Q: What does DFT (PBE) give for EuPdAgAs2 [P4/nmm]?
A: The unit cell volume (Z = 2) is 209.2 Å³.

Q: What does rMS-RPBEl give for Al2GaC [P6_3/mmc, no. 194]?
A: The volume of the unit cell (Z = 2) is 108.6 Å³ and the volume per atom is 13.57 Å³.

Q: What does r2SCANh give for ZrBa2S4 [I4/mmm, no. 139]?
A: The volume of the unit cell is 391.4 Å³ and the number of formula units Z is 2.

Q: What does PET-MAD-S 1.6 (machine-learned potential) give for LiHg2TlSe3S [Cm]?
A: The cell volume V (Z = 2) is 441.9 Å³.